First-principles data

La2CuInSe4 (#63) by r²SCAN+rVV10 -> field gradient Vzz (La) 0.77 ×10²¹ V/m², field gradient's asymmetry (La) 0.51, quadrupole coupling size (La) 3.83 MHz, highest NQR line (La) 0.799 MHz, field gradient Vzz (Cu) 1.50 ×10²¹ V/m², field gradient's asymmetry (Cu) 0.91
Ba6SbAs2P (P21/c) by r²SCAN+rVV10 -> field gradient Vzz (Sb) 13.0 ×10²¹ V/m², field gradient's asymmetry (Sb) 0.60, quadrupole coupling size (Sb) 171 MHz, highest NQR line (Sb) 48.4 MHz, field gradient Vzz (As) -5.11 ×10²¹ V/m², field gradient's asymmetry (As) 0.70
AgSnBr3 (#11) by r²SCAN+rVV10 -> field gradient Vzz (Ag) 4.16 ×10²¹ V/m², field gradient's asymmetry (Ag) 0.36, field gradient Vzz (Sn) -7.56 ×10²¹ V/m², field gradient's asymmetry (Sn) 0.30
NbCo10B3 (#225) by DFT-r2SCAN -> field gradient Vzz (Nb) 0.00 ×10²¹ V/m², field gradient Vzz (B) 0.17 ×10²¹ V/m², field gradient's asymmetry (B) 0.00, quadrupole coupling size (B) 0.171 MHz, highest NQR line (B) 0.085 MHz